DFT results

The (11-2) surface of Ba3Zn2As4 (C2/m) (ending in Zn over As) was studied in r2SCAN+rVV10, where its specific surface energy equals 0.66 J m-2.
Within DFT (r2SCAN), Al3 Ni1 Ti2 (#194) is found to have a bulk modulus of 133 GPa.
Li3 Mn1 Nb4 O12 (#1) was studied in DFT (r2SCAN), where its mean atomic volume equals 10.9 Å³ per atom.
Within DFT (r2SCAN), Pt1 Ru5 (#189) is found to have an optical dielectric constant (real part, 633 nm) of -13 and an Im(ε) at 633 nm of 54.